First-principles data

[r²SCAN shifted to the HSE06 gap] Ba2HgTeO6 (C2/m): long-wavelength limit of the optical refractive index n_∞ = 2.10, ε_inf = 4.40, refractive index at 589 nm = 2.19, optical anisotropy Δn in the long-wavelength limit = 0.067, birefringence at 589 nm = 0.076, threshold energy for direct absorption of 1 per micrometer = 2.74 eV
[r²SCAN+rVV10 shifted to the HSE06 gap] CsOsHCl6 (P-1): long-wavelength limit of the optical refractive index n_∞ = 2.00, ε_inf = 3.98, refractive index at 589 nm = 2.10, optical anisotropy Δn in the long-wavelength limit = 0.205, birefringence at 589 nm = 0.177, threshold energy for direct absorption of 1 per micrometer = 1.67 eV
[r²SCAN shifted to the HSE06 gap] Ba2SrTc2N6 (C2/m): long-wavelength limit of the optical refractive index n_∞ = 2.37, ε_inf = 5.62, refractive index at 589 nm = 2.52, optical anisotropy Δn in the long-wavelength limit = 0.351, birefringence at 589 nm = 0.402, Abbe number = 11
[r²SCAN+rVV10 shifted to the HSE06 gap] C7H10S2 (Fdd2): long-wavelength limit of the optical refractive index n_∞ = 1.75, ε_inf = 3.05, refractive index at 589 nm = 1.77, optical anisotropy Δn in the long-wavelength limit = 0.058, birefringence at 589 nm = 0.061, Abbe number = 48
[r²SCAN shifted to the HSE06 gap with spin–orbit coupling] KMgBi (P4/nmm): long-wavelength limit of the optical refractive index n_∞ = 3.08, ε_inf = 9.50, refractive index at 589 nm = 3.59, optical anisotropy Δn in the long-wavelength limit = 0.176, birefringence at 589 nm = 0.177, threshold energy for direct absorption of 1 per micrometer = 0.69 eV
[r²SCAN shifted to the HSE06 gap] Bi2ZnPtO6 (P21/c): long-wavelength limit of the optical refractive index n_∞ = 2.58, ε_inf = 6.67, refractive index at 589 nm = 2.75, optical anisotropy Δn in the long-wavelength limit = 0.153, birefringence at 589 nm = 0.210, threshold energy for direct absorption of 1 per micrometer = 2.55 eV
[r²SCAN+rVV10 shifted to the HSE06 gap] Bi2ZnTiO6 (Cm): long-wavelength limit of the optical refractive index n_∞ = 2.21, ε_inf = 4.89, refractive index at 589 nm = 2.28, optical anisotropy Δn in the long-wavelength limit = 0.045, birefringence at 589 nm = 0.057, Abbe number = 26
[r²SCAN shifted to the HSE06 gap] langasite-type Ba3Ga2Ge4O14: long-wavelength limit of the optical refractive index n_∞ = 1.80, ε_inf = 3.25, refractive index at 589 nm = 1.83, optical anisotropy Δn in the long-wavelength limit = 0.014, birefringence at 589 nm = 0.014, Abbe number = 47
[r²SCAN+rVV10 shifted to the HSE06 gap] Ag2OF3 (P-1): long-wavelength limit of the optical refractive index n_∞ = 2.48, ε_inf = 6.14, optical anisotropy Δn in the long-wavelength limit = 1.230, birefringence at 589 nm = 4.197, threshold energy for direct absorption of 1 per micrometer = 1.84 eV
[r²SCAN shifted to the HSE06 gap] K5PuO6 (C2/m): long-wavelength limit of the optical refractive index n_∞ = 1.86, ε_inf = 3.46, refractive index at 589 nm = 1.93, optical anisotropy Δn in the long-wavelength limit = 0.017, birefringence at 589 nm = 0.023, Abbe number = 14
[r²SCAN+rVV10 shifted to the HSE06 gap] CsSrRuCl6 (P312): long-wavelength limit of the optical refractive index n_∞ = 1.69, ε_inf = 2.87, refractive index at 589 nm = 1.74, optical anisotropy Δn in the long-wavelength limit = 0.016, birefringence at 589 nm = 0.039, threshold energy for direct absorption of 1 per micrometer = 2.29 eV
[r²SCAN shifted to the HSE06 gap] NH4La(SO4)2 (P21/m): long-wavelength limit of the optical refractive index n_∞ = 1.60, ε_inf = 2.57, refractive index at 589 nm = 1.61, optical anisotropy Δn in the long-wavelength limit = 0.011, birefringence at 589 nm = 0.011, Abbe number = 82 [lab value: NH4La(SO4)2 (phase not stated): refractive index 1.655 (least principal value)]
[r²SCAN shifted to the HSE06 gap] Na2Mg(PO4)F (Pbcn): long-wavelength limit of the optical refractive index n_∞ = 1.51, ε_inf = 2.28, refractive index at 589 nm = 1.52, optical anisotropy Δn in the long-wavelength limit = 0.003, birefringence at 589 nm = 0.003, Abbe number = 84
[r²SCAN shifted to the HSE06 gap] LiBH3 (C2/m): long-wavelength limit of the optical refractive index n_∞ = 1.75, ε_inf = 3.08, refractive index at 589 nm = 1.78, optical anisotropy Δn in the long-wavelength limit = 0.043, birefringence at 589 nm = 0.048, Abbe number = 41
[r²SCAN+rVV10 shifted to the HSE06 gap] Y2SnSe4 (Fd-3m): long-wavelength limit of the optical refractive index n_∞ = 2.89, ε_inf = 8.36, refractive index at 589 nm = 2.79, threshold energy for direct absorption of 1 per micrometer = 1.75 eV, computed E_onset − E_g = 0.01 eV, threshold energy for direct absorption of 10 per micrometer = 1.77 eV
[r²SCAN shifted to the HSE06 gap] MgZnSeS (P3m1): long-wavelength limit of the optical refractive index n_∞ = 2.19, ε_inf = 4.81, refractive index at 589 nm = 2.29, optical anisotropy Δn in the long-wavelength limit = 0.024, birefringence at 589 nm = 0.026, Abbe number = 16
[r²SCAN shifted to the HSE06 gap] PbMg(CO3)2 (R-3): long-wavelength limit of the optical refractive index n_∞ = 1.82, ε_inf = 3.31, refractive index at 589 nm = 1.85, optical anisotropy Δn in the long-wavelength limit = 0.186, birefringence at 589 nm = 0.198, Abbe number = 38
[r²SCAN+U shifted to the HSE06 gap] MnBPO4(OH)2 (P3221): long-wavelength limit of the optical refractive index n_∞ = 1.61, ε_inf = 2.60, refractive index at 589 nm = 1.63, optical anisotropy Δn in the long-wavelength limit = 0.017, birefringence at 589 nm = 0.017, Abbe number = 78
[r²SCAN+rVV10 shifted to the HSE06 gap] C12H11NO3 (P-1): long-wavelength limit of the optical refractive index n_∞ = 1.83, ε_inf = 3.36, refractive index at 589 nm = 1.90, optical anisotropy Δn in the long-wavelength limit = 0.499, birefringence at 589 nm = 0.599, Abbe number = 15
[r²SCAN shifted to the HSE06 gap] Cs2HfO3 (Cmcm): long-wavelength limit of the optical refractive index n_∞ = 1.82, ε_inf = 3.30, refractive index at 589 nm = 1.84, optical anisotropy Δn in the long-wavelength limit = 0.044, birefringence at 589 nm = 0.045, Abbe number = 44
[r²SCAN+U shifted to the HSE06 gap] VF3 (P21/c): long-wavelength limit of the optical refractive index n_∞ = 1.61, ε_inf = 2.58, refractive index at 589 nm = 1.64, optical anisotropy Δn in the long-wavelength limit = 0.061, birefringence at 589 nm = 0.069, Abbe number = 17 [lab value: VF3 (R-3c): refractive index 1.544 (at 589 nm, along c)]
[r²SCAN+U shifted to the HSE06 gap] La2NiPuO8 (P-1): long-wavelength limit of the optical refractive index n_∞ = 2.32, ε_inf = 5.38, refractive index at 589 nm = 2.51, optical anisotropy Δn in the long-wavelength limit = 0.389, birefringence at 589 nm = 0.497, threshold energy for direct absorption of 1 per micrometer = 2.56 eV
[r²SCAN+rVV10 shifted to the HSE06 gap] Rb2ZrI4Br2 (I4/mmm): long-wavelength limit of the optical refractive index n_∞ = 2.06, ε_inf = 4.24, refractive index at 589 nm = 2.21, optical anisotropy Δn in the long-wavelength limit = 0.057, birefringence at 589 nm = 0.097, threshold energy for direct absorption of 1 per micrometer = 2.91 eV
[r²SCAN+U shifted to the HSE06 gap] Rb3Ag2UCl9 (C2/m): long-wavelength limit of the optical refractive index n_∞ = 1.77, ε_inf = 3.14, refractive index at 589 nm = 1.92, optical anisotropy Δn in the long-wavelength limit = 0.043, birefringence at 589 nm = 0.136, threshold energy for direct absorption of 1 per micrometer = 2.19 eV